Calculated properties

- BaPt(AsO4)2 (space group P-3): DFT (r2SCAN) average vibrational frequency of the barium atoms 79 cm^-1, average vibrational frequency of the platinum atoms 204 cm^-1, average vibrational frequency of the arsenic atoms 326 cm^-1, average vibrational frequency of the oxygen atoms 467 cm^-1
- amorphous GeTeSe (atomic ratio Ge:Te:Se = 50:39:11): r2SCAN+rVV10 (remark: a learned potential made the glass) mass per unit volume 5.417 g/cm3, Young's modulus E 32.188 GPa, mean coordination number (MCN) 3.003, average distance between bonded atoms 2.663 Å, energy of formation ΔEf 0.025 eV/atom
- zinc cadmium sulfide ZnCd2S3 (space group #36): DFT (r2SCAN) (remark: without LO-TO splitting) top zone-centre optical mode 315 cm^-1
- gallium aluminum antimonide GaAlSb2 (space group #122): r2SCAN+rVV10 compression modulus 57 GPa
- praseodymium osmium oxide Pr3Os2O10 (space group #12): hybrid DFT (HSE06) (remark: 4f levels left out) theoretical VBM–CBM gap 0.0 eV
- aluminum tin sulfide AlSnS2 (space group #140): hybrid DFT (HSE06) theoretical VBM–CBM gap 0.0 eV
- mercury cadmium telluride HgCd3Te4 (space group #115), Hg vacancy, in the growth that favours it most: r2SCAN+rVV10 with HSE06 band edges defect formation energy E^f for a mid-gap Fermi level 1.04 eV
- magnesium phosphide MgP2 (space group #33): MS-PBEl volume 23 Å³ per atom